[DFT (r2SCAN)] PbHg2ZnF8 [P2/m]: energy above hull = 53 meV/atom, cohesive energy = 3.07 eV/atom, density = 7.94 g/cm³, formation energy with spin-orbit coupling = -2.003 eV/atom
[DFT (r2SCAN)] Ba7Ag(BO3)6 [P-1]: other spins edge below the valence band top = 0.20 eV, other spins edge above the conduction band bottom = 0.52 eV
[DFT (r2SCAN)] ordered W2.5Mo0.5Al [P-4m2]: volume = 15.3 Å³ per atom
[HSE06+SOC] SrScSi4N7 [P6_3mc], hole-type charge carriers: Seebeck coefficient at 600 K (doping 1e+18 per cm³) = 750 μV/K, Seebeck coefficient at 600 K (doping 1e+19 per cm³) = 552 μV/K, Seebeck coefficient at 600 K (doping 1e+20 per cm³) = 353 μV/K, Seebeck coefficient at 600 K (doping 1e+21 per cm³) = 154 μV/K
[DFT (r2SCAN)] LaMg9Al3 [C2/m]: permittivity at 633 nm (ε1) = -24, permittivity at 633 nm (ε2) = 25
[RPA+ on r2SCAN's orbitals] LiI, neutral I vacancy, rock-salt, charge 0, unpaired electrons: 1 (remark: this method missed its lab check): formation energy (against half a free I2 molecule) = 4.22 eV
[DFT (r2SCAN)] CaGa2SnO6 [R3]: r2SCAN gap without the coupling = 2.84 eV
[DFT (r2SCAN)] monoclinic Zn3(BO3)2: energy above hull = 28 meV/atom, cohesive energy = 5.15 eV/atom, density = 4.25 g/cm³
[hybrid DFT (HSE06)] PbB2HfSe6 [R-3]: formation energy = -0.53 eV per atom
[hybrid DFT (HSE06)] InVBr2F [P4/mmm]: calculated band gap = 1.61 eV
[DFT (r2SCAN)] Na4AgPu3S8 [R-3m]: site moments (Ag) = -0.05 μB
[DFT (r2SCAN)] Ag7AuCd2Sb [Cm], on the lattice of Ag7AuGa2Sb: mean distance to the nearest neighbour = 2.846 Å, mean distance from the Cd site to its 12 nearest neighbours = 2.931 Å
[DFT (r2SCAN)] YPd7Sn2 [I4/mmm]: volume = 18.4 Å³ per atom
[hybrid DFT (HSE06)] C20H18B2N2O12 [P-1]: calculated least direct gap = 4.16 eV, calculated band gap with spin-orbit coupling = 4.13 eV
[DFT (r2SCAN)] Ca2AlGe2 [C2/m]: bulk modulus = 50 GPa
[r2SCAN with HSE06 band edges] Ca2HfO4 [Pbam], substitutional fluorine on the oxygen site (F(O)), Wyckoff position 4h (0.14, 0.81, 0.5), at the chemical potential limit most favourable to the defect (remark: further charges may be stable): formation energy with Fermi level at valence band top (charge +1) = -3.79 eV